Computed values

| crystal | symmetry | method | result |
|---|---|---|---|
| CsY5S8 | C2/m | r²SCAN | volume of the conventional unit cell (28 atoms) 769.0 Å³ |
| cubic Fe2CoGe | F-43m | r²SCAN | volume of the conventional unit cell (16 atoms) 184.0 Å³ |